Cs2 K1 Rb1 Te2 (space group P4̄m2) was studied in DFT-r2SCAN, where its conventional cell volume equals 330.0 Å³ and its number of atoms in the cell equals 6.

Within DFT-PBEsol, pre-perovskite PbTiO₃ is found to have a volume of the unit cell (Z = 8) of 578.9 Å³ and a volume per atom of 14.47 Å³.

Within optB86b-vdW, Cs3 O8 Ta1 (space group I4̄2m) is found to have a conventional cell volume (24 atoms) of 449.8 Å³ and a volume per atom of 18.74 Å³.

Al4 Ca1 Pt1 (space group Pmma) was studied in DFT-r2SCAN, where its conventional cell volume (12 atoms) equals 224.3 Å³ and its volume per atom equals 18.69 Å³.

Within DFT-r2SCAN, spinel ZnCr₂Se₄ is found to have a unit cell volume (Z = 8) of 1169 Å³.

Within r2SCAN+rVV10, Cd1 S4 Zn3 (space group P4̄3m) is found to have a volume of the unit cell of 165.3 Å³, a number of formula units Z of 1 and a volume per atom of 20.66 Å³.

Within DFT-r2SCAN, RbLi2BiCl6 (space group R-3) is found to have a unit cell volume (hexagonal axes, Z = 3) of 904.6 Å³.

Al3 As4 Ga2 P1 (space group Imm2) was studied in optB88-vdW, where its volume of the conventional unit cell equals 458.8 Å³, its number of atoms in the cell equals 20 and its volume per atom equals 22.94 Å³.

Co3 Mg3 Rh1 Ti1 (space group I2₁2₁2₁) was studied in DFT-r2SCAN, where its unit cell volume equals 430.4 Å³ and its number of atoms in the cell equals 32.

D022 NbPd₃ (space group I4/mmm) was studied in DFT-r2SCAN, where its cell volume (8 atoms) equals 122.2 Å³ and its volume per atom equals 15.27 Å³.

Within DFT-r2SCAN, Nb1 Ru2 Ti1 (space group P4/mmm) is found to have a unit cell volume (4 atoms) of 60.32 Å³ and a volume per atom of 15.08 Å³.

Nb2 O5 (space group P2/m) was studied in DFT-PBE, where its volume of the conventional unit cell (Z = 1) equals 99.50 Å³.

Cu1 In1 N4 Si1 Sn2 (space group P2₁/c) was studied in r2SCAN+rVV10, where its volume of the conventional unit cell (36 atoms) equals 531.4 Å³ and its volume per atom equals 14.76 Å³.

Within DFT-r2SCAN, Al4 Ba1 O8 Sr1 (space group Imm2) is found to have a unit cell volume (28 atoms) of 387.0 Å³.

Within DFT-r2SCAN, In1 Nd1 Ni2 (space group Pmma) is found to have a unit-cell volume (8 atoms) of 148.9 Å³.

In4Ga4As4BiSb3 (space group R3m) was studied in r2SCAN+D3(BJ)-ATM, where its unit-cell volume (hexagonal axes) equals 1379 Å³ and its number of atoms in the cell equals 48.